## orthorhombic B4 Ir3 Rh2 Y2 [Fmmm]
r2SCAN results
field gradient Vzz (Y): 6.21 ×10²¹ V/m²
field gradient's asymmetry (Y): 0.99
field gradient Vzz (Rh): -3.96 ×10²¹ V/m²
field gradient Vzz (B): 0.75 ×10²¹ V/m²
field gradient's asymmetry (B): 0.94

## trigonal Au2 Eu1 Sb2 Sr1 [P3̄m1]
r2SCAN+rVV10 results
permittivity at 633 nm (ε1): 18
permittivity at 633 nm (ε2): 22

## tetragonal Ca2 Cu4 Ge3 Zn1 [P4̄m2]
r2SCAN results
quadrupole coupling size (Zn): 1.31 MHz
highest NQR line (Zn): 0.392 MHz

## monoclinic Ta1 W1 [C2/m]
r2SCAN results
mean Bader basin volume (Ta): 15.8 Å³
mean Bader basin volume (W): 17.9 Å³

## cubic Cd1 S1 [Pm3̄n]
r2SCAN+rVV10 results
nearest neighbours (Cd–S): 2.55 Å

## orthorhombic Co3 Ni1 Zr4 [Pmm2]
r2SCAN results
electrons per atom (filled shells, Zr 4d): 3.1
band centre from the Fermi level (filled shells, Zr 4d): -2.21 eV
electrons per atom (filled shells, Co 3d): 7.9
band centre from the Fermi level (filled shells, Co 3d): -1.93 eV
electrons per atom (filled shells, Ni 3d): 8.8
band centre from the Fermi level (filled shells, Ni 3d): -2.24 eV

## monoclinic Ag1 Cl4 Cs1 Sr1 [P2₁/m]
HSE06 results
calculated band gap: 4.73 eV

## monoclinic Ge2 Ir1 Sc2 [C2/m]
r2SCAN results
bulk modulus: 120 GPa

## tetragonal ordered In₀.₅Ga₀.₅As [I4̄2d], mobile holes (h⁺)
r2SCAN + SOC results
remark: The undoped crystal's own electrons and holes change the coefficient by 10 μV/K or more up to 10¹⁸ per cm³ at 600 K and up to 10¹⁹ at 900 K, and the second set's often at heavier doping and lower temperature too. Those values, of which some even have their sign reversed, hang on the gap, and on giving electrons and holes the same relaxation time. r2SCAN usually makes a gap too narrow. HSE06 gives these bands a gap of 0.80 eV
Seebeck coefficient at 600 K (doping 1e+18 per cm³): 498 μV/K
Seebeck coefficient at 600 K (doping 1e+19 per cm³): 357 μV/K
Seebeck coefficient at 600 K (doping 1e+20 per cm³): 183 μV/K
Seebeck coefficient at 600 K (doping 1e+21 per cm³): 76 μV/K

## trigonal N2 Sc9 Sn3 [P3̄m1]
r2SCAN results
plasma frequency: 2.27 eV
rms Fermi velocity: 2.44 ×10⁵ m/s
resistivity times mean free path: 25.3 ×10⁻¹⁶ Ω m²
lowest plasma frequency: 2.12 eV
highest plasma frequency: 2.35 eV
resistivity times mean free path along best axis: 23.5 ×10⁻¹⁶ Ω m²

## Pb2CdZnSe4 [Pm]
HSE06 results
calculated band gap: 1.95 eV

## CuTi8Sn7F48 [P4/m]
HSE06 results
calculated band gap: 1.56 eV

## Ba4IrI2Br [P2/m]
r2SCAN+rVV10 results
states at the Fermi level per eV per atom of its element (Ba 5d): 0.84
states at the Fermi level per eV per atom of its element (Ir 5d): 0.12
states at the Fermi level per eV per atom of its element (I 5p): 0.050
states at the Fermi level per eV per atom of its element (Br 4p): 0.063

## IrSi2 [I4/mcm]
r2SCAN+rVV10 results
volume: 14.2 Å³/atom

## Ta11W [Cmmm]
optB88-vdW results
calculated band gap: 0.00 eV

## rhombohedral Pd4 Zn3 Zr1 [R3̄m]
r2SCAN results
reflectance (450 nm): 47 %
reflectance (550 nm): 48 %
reflectance (633 nm): 48 %
reflectance (650 nm): 49 %

## monoclinic Cd3 Se2 Sn2 Te3 [C2/m], -0.75% equibiaxial strain in (001)
r2SCAN results
lattice constant a: 14.08 Å
lattice constant b: 4.294 Å
lattice constant c: 10.60 Å
density: 6.692 g/cm³
mean distance to the nearest neighbour: 2.873 Å
shortest distance from Cd to its first shell of neighbours: 2.844 Å

## rhombohedral Co1 Os1 Zr2 [R3̄m]
HSE06 results
remark: not the ground state
density of states within about 0.4 eV of the Fermi level: 0.401 states/eV per atom
largest spin moment on one atom: 1.877 μB

## hexagonal Te2 Ti6 V1 [P6̄2m]
r2SCAN results
interband ε2 (0.5 eV): 75
interband ε2 (0.75 eV): 58
interband ε2 (1 eV): 37
interband ε2 (1.25 eV): 34
interband ε2 (1.5 eV): 29
interband ε2 (2 eV): 22

## hexagonal Co1 Hf2 P4 Sr1 [P6̄m2]
r2SCAN results
magnetic moment: 0.00 μB/atom

## zircon TbVO₄
r2SCAN results
field gradient Vzz (V): -4.16 ×10²¹ V/m²
field gradient's asymmetry (V): 0.00
quadrupole coupling size (V): 5.23 MHz
highest NQR line (V): 1.12 MHz
field gradient Vzz (O): 1.94 ×10²¹ V/m²
field gradient's asymmetry (O): 0.69

## monoclinic Cu9 Zn2 [C2/m]
vdW-DF-cx results
remark: doubtful: it includes the strain energy of another functional's geometry
formation energy: -0.08 eV/atom

## Mo₃Ir electrode on amorphous HfSiO₄
r2SCAN with HSE06 band edges results
remark: a learned potential made the glass; doubtful
hole barrier: 4.484 eV

## monoclinic As1 Sb1 Se3 [P2₁/m]
r2SCAN+rVV10 results
elastic constant (C44): 7.3 GPa
elastic constant (C55): 12.0 GPa
elastic constant (C66): 9.4 GPa
elastic constant (C15): 6.2 GPa
elastic constant (C25): 1.9 GPa
elastic constant (C35): 0.2 GPa

## Zr3VSe8 [R-3m], sheet, 1 layer
r2SCAN+D3(BJ) results
density of states within about 0.2 eV of the Fermi level: 0.308 states/eV per atom
spin polarisation near the Fermi level: 74.87 %
largest spin moment on one atom: 1.496 μB

## AsTeSe2 [P1]
r2SCAN and r2SCAN+rVV10 results
remark: signs depend on the cell's orientation
Pockels coefficient (r22): -0.44 pm/V
Pockels coefficient (r61): -0.42 pm/V
Pockels coefficient (r23): 0.28 pm/V
Pockels coefficient (r51): 0.26 pm/V
Pockels coefficient (r42): 0.20 pm/V
Pockels coefficient (r13): 0.09 pm/V

## Ba2HfO2S2 [I4/mmm]
r2SCAN results
highest polar longitudinal frequency: 453 cm-1

## SrCaSb [I4/mmm], at 6 GPa
MACE-MPA-0+D3(BJ) (machine-learned potential) results
lowest optical phonon at the zone centre (negative if imaginary): 65.77 cm⁻¹

## monoclinic Cu1 Ni1 O2 [C2/m], -0.5% equibiaxial strain in (001)
r2SCAN+SOC results
remark: doubtful
magnetic moment: 0.25 μB/atom

## tetragonal In2 S4 Te1 [I4/m], mobile holes (h⁺)
r2SCAN + SOC results
Seebeck coefficient at 300 K (doping 1e+18 per cm³): 734 μV/K
Seebeck coefficient at 300 K (doping 1e+19 per cm³): 536 μV/K
Seebeck coefficient at 300 K (doping 1e+20 per cm³): 340 μV/K
Seebeck coefficient at 300 K (doping 1e+21 per cm³): 154 μV/K

## Na10Co4O9 [P-1]
r2SCAN+U results
energy above hull: 0.0 meV/atom
density: 3.14 g/cm³

## monoclinic Mg1 O6 Si2 V1 [C2/c]
r2SCAN+U results
energy above hull: 29 meV/atom
density: 3.46 g/cm³